Calculated properties

When In3Al2F9 (R-3c, No. 167) is calculated with DFT (r2SCAN), the energy above hull is 95 meV/atom, the cohesive energy is 4.51 eV/atom and the density is 4.26 g/cm³.

When cristobalite SiO2 (P41212, No. 92) is calculated with DFT (r2SCAN), the energy above hull is 7 meV/atom, the cohesive energy is 6.46 eV/atom and the density is 2.32 g/cm³. As measured, SiO2 (P41212) has a cohesive energy of 6.4 eV per atom (α-cristobalite) and a density of 2.26 g/cm³ (cristobalite, X-ray density, phase in fly ash sintered at 1200 C, X-ray diffraction).

We ran r2SCAN+rVV10 on Ga2ThCl6 (P21/c) and found that its energy above hull is 129 meV/atom, its cohesive energy is 3.98 eV/atom, its density is 3.69 g/cm³ and its formation energy with spin-orbit coupling is -1.728 eV/atom.

We ran r2SCAN+U+rVV10 on MnBr3 (P-1, No. 2) and found that its energy above hull is 67 meV/atom and its density is 4.42 g/cm³.

When Ag2PtI6 (P-31m, No. 162) is calculated with r2SCAN+rVV10, the energy above hull is 7 meV/atom, the cohesive energy is 2.56 eV/atom, the density is 6.28 g/cm³ and the formation energy with spin-orbit coupling is -0.191 eV/atom.

We ran DFT (r2SCAN) on Na3CeY2S6 (C2/m, No. 12) and found that its energy above hull is 4 meV/atom, its cohesive energy is 4.89 eV/atom and its density is 3.42 g/cm³.

We ran r2SCAN+rVV10 on C8H5F6NO4S2 (Fdd2) and found that its energy above hull is 326 meV/atom, its cohesive energy is 4.64 eV/atom and its density is 1.97 g/cm³.

When KNa2AgBr4 (Cmcm) is calculated with r2SCAN+rVV10, the energy above hull is 37 meV/atom, the cohesive energy is 3.00 eV/atom and the density is 3.74 g/cm³.